Simulation summary

r²SCAN+U predicts that CsTl2NpI8 (P-1, No. 2) has a current spin polarisation P of 1 %.
r²SCAN+rVV10 with HSE06 band edges predicts that Zn-site Pr (Pr_Zn) in ordered Mg0.8Zn0.2Se (R3m, No. 160) (remark: further charges may be stable; 4f levels left out) has an E(+1/0) - E_VBM of 2.94 eV and an E_CBM - E(+1/0) of 0.11 eV.
MACE-MPA-0 (machine-learned potential) gives Ni5AgIn9 (P31m, No. 157) an elastic modulus C44 of 37.30 GPa and an isotropic Poisson ratio (VRH) of 0.305.
r2SCAN predicts that NbPt2Cu (P4/mmm, No. 123) has a density of states within about 0.2 eV of the Fermi energy of 1.136 states/eV per atom, an average band velocity magnitude at EF of 2.952 10⁵ m/s, a Drude plasma energy ħω_p averaged over directions of 5.081 eV, an unscreened plasma energy in the basal plane of 4.540 eV, a Drude plasma energy ħω_p along the c axis of 6.019 eV and a ρ0λ averaged over transport directions of 7.296 10⁻¹⁶ Ω m².
r²SCAN with spin–orbit coupling predicts that CuInSnS4 thiospinel (Imma, No. 74) has an energy separation of the spin-split valence bands of 0.00 meV, a VB spin-splitting coefficient α of 0.00 eV Å, an energy separation of the spin-split conduction bands of 0.00 meV and a SOC-induced spin-splitting parameter α (conduction band) of 0.00 eV Å.
r2SCAN gives a Rh3Ti/a-ZrO2 stack (remark: a learned potential made the glass) a vacuum work function of the electrode cleaved from the insulator of 4.34 eV and an unrelaxed work of separation of 2.42 J/m^2.
MS-PBEl predicts that TiAu2Cu (P4mm) has a density of states within about 0.2 eV of the Fermi energy of 0.601 states/eV per atom, an average band velocity magnitude at EF of 3.403 10⁵ m/s, a spin polarization near the Fermi level of 29.56 % and a maximum atom-resolved spin moment of 0.681 μ_B.
r2SCAN gives Ba2Sr8Zn (C2/m, No. 12) an asymmetry parameter η of the Ba EFG tensor of 0.35 and an asymmetry parameter η of the Zn EFG tensor of 0.39.
r²SCAN+rVV10 predicts that the Ni(111)/Nb2O5(100) interface (remark: this method failed a lab check: a work of adhesion's change between two substrates) has a separation work of 1.21 J/m^2, an interfacial work of adhesion (bounded above by 2γ of the metal) of 1.21 J/m^2 and a wetting angle θ of 121 degrees.
r2SCAN gives Ni3MnSe4 (P-43m, No. 215) a V/N of 19.4 Å^3/atom.
r²SCAN with HSE06 band edges gives a vacancy on the Se sublattice (V_Se) in Cu3NbSe2S2 (Cmm2, No. 35) a N_unpaired (q = +1) of 1, a N_unpaired (q = 0) of 0.00 and a N_unpaired (q = -1) of 1.
r²SCAN+U gives NiCoFeO4 (Imma, No. 74) a Pugh's ductility index (B/G) of 2.51, a speed of sound (longitudinal) of 7.32 km/s, a transverse sound velocity of 3.74 km/s, a Debye velocity of 4.19 km/s, a Debye characteristic temperature of 582 K and a κ_min of 1.8 W/(m K).